| Crystal | Functional | Remark | Conduction band offset ΔE_c (positive if lower in the bottom layer) [eV] |
|---|---|---|---|
| vertical YOBr/MoSi2N4 heterostructure of monolayers | r2SCAN+rVV10 with HSE06 band edges | - | 1.41 |
| vertical WSeTe/PtTeSe heterostructure of monolayers | r2SCAN+rVV10 with HSE06 band edges | unreliable, as it has next to no gap | 1.132 |
| vertical WSeTe/WSe2 heterostructure of monolayers | r2SCAN+rVV10 with HSE06 band edges | - | 0.312 |
| GaS on PtSeTe | r2SCAN+rVV10 with HSE06 band edges | - | 0.169 |
| vertical PtSeTe/PdSe2 heterostructure of monolayers | r2SCAN+rVV10 with HSE06 band edges | - | -0.092 |
| vertical HgI2/InSe heterostructure of monolayers | r2SCAN+rVV10 with HSE06 band edges | - | 0.193 |
| HgI2 on PtSTe | r2SCAN+rVV10 with HSE06 band edges | - | -0.0596 |
| vertical MoSeS/SnS2 heterostructure of monolayers | r2SCAN+rVV10 with HSE06 band edges | - | 0.556 |
| vertical PtSe2/PtTe2 heterostructure of monolayers | r2SCAN+rVV10 with HSE06 band edges | - | -0.0272 |
| vertical SnSe/WS2 heterostructure of monolayers | r2SCAN+rVV10 with HSE06 band edges | - | 0.547 |
| vertical WSi2N4/WTeSe heterostructure of monolayers | r2SCAN+rVV10 with HSE06 band edges | - | 0.925 |
| vertical LaOI/ZrSe3 heterostructure of monolayers | r2SCAN+rVV10 with HSE06 band edges | - | 2.08 |